Simulation summary

Mg3Ag3In2 (space group Pmmn) / r²SCAN / Ag 4d partial density of states at the Fermi level per eV per Ag atom: 0.031 / In 5s partial density of states at the Fermi level per eV per In atom: 0.051 / In 5p partial density of states at the Fermi level per eV per In atom: 0.41
Ca2Ni3ZnP4 (space group P-4m2) / r²SCAN / Ca 3d partial density of states at the Fermi level per eV per Ca atom: 0.12 / Ni 3d partial density of states at the Fermi level per eV per Ni atom: 0.47 / Zn 3d partial density of states at the Fermi level per eV per Zn atom: 0.015 / P 3p partial density of states at the Fermi level per eV per P atom: 0.27